K2Mn3Te4 (Ibam) / r2SCAN+rVV10 / volume of the unit cell (36 atoms) 1131 Å³
ZnAuF5 (P-1) / DFT (r2SCAN) / volume of the unit cell (Z = 1) 97.51 Å³ / volume per atom 13.93 Å³
Cr2Ir (Fd-3m) / TM / volume of the unit cell (Z = 8) 288.5 Å³
perovskite SrIrO3 / DFT (PBEsol) / volume of the unit cell (Z = 4) 242.0 Å³
ZnCo3Fe8O16 (P-4m2) / r2SCAN+U / volume of the unit cell 301.8 Å³ / number of atoms in the cell 28 / volume per atom 10.78 Å³
Sb2SiS5 (C2/c) / r2SCAN+rVV10 / volume of the unit cell (32 atoms) 888.3 Å³ / volume per atom 27.76 Å³
ZrTiNi4Si4 (Cmmm) / hybrid DFT (HSE06) / volume of the unit cell 262.2 Å³ / number of formula units Z 2 / volume per atom 13.11 Å³
Li2Y2IBr7 (Cm) / r2SCAN+D3(BJ) / volume of the unit cell 727.8 Å³ / number of formula units Z 2 / volume per atom 30.33 Å³
ScGe2SbSe5 (P3m1) / rev-vdW-DF2 / volume of the unit cell (Z = 1) 217.1 Å³
Hg2STe (R3m) / AM05 / volume of the unit cell (hexagonal axes, 12 atoms) 352.4 Å³ / volume per atom 29.37 Å³
NiCu2GeP4 (Pmn21) / r2SCAN+rVV10 / volume of the unit cell 244.0 Å³ / number of formula units Z 2
Ti2InS (R3m) / HSEsol / volume of the unit cell (hexagonal axes) 203.0 Å³ / number of atoms in the cell 12 / volume per atom 16.92 Å³
1T-molybdenum disulfide / r2SCAN+rVV10 / volume of the unit cell 53.58 Å³ / number of formula units Z 1
CaScGa2 (Pmmn) / DFT (PBE) / volume of the unit cell 183.2 Å³ / number of formula units Z 2
RbO3I (R3m) / DFT (PBEsol) / volume of the unit cell (hexagonal axes, 15 atoms) 267.9 Å³
BaYCr3O7 (Cmm2) / PBE+U / volume of the unit cell 706.1 Å³ / number of atoms in the cell 48
HfNiGe (P6_3mc) / PET-OMat-S (machine-learned potential) / volume of the unit cell (Z = 2) 94.40 Å³
YAuO2 (P6_3/mmc) / DFT (PBEsol) / volume of the unit cell (8 atoms) 129.6 Å³ / volume per atom 16.19 Å³
ordered NiSb0.5As0.5 (P-6m2) / r2SCAN+rVV10 / volume of the unit cell 61.92 Å³ / number of atoms in the cell 4
aluminum (Fm-3m) / DFT (r2SCAN) / volume of the unit cell 63.50 Å³ / number of atoms in the cell 4
GaB3N2P2 (Pm) / GFN1-xTB (tight binding) / volume of the unit cell (Z = 1) 101.4 Å³
Ag2PbSnS4 (C2/m) / DFT (PBEsol) / volume of the unit cell (16 atoms) 322.9 Å³ / volume per atom 20.18 Å³
EuAgAs (P63/mmc) / DFT (PBE) / volume of the unit cell (Z = 2) 142.9 Å³
Cs2NiFeO4 (Cm) / r2SCAN+rVV10 / volume of the unit cell 283.0 Å³ / number of formula units Z 2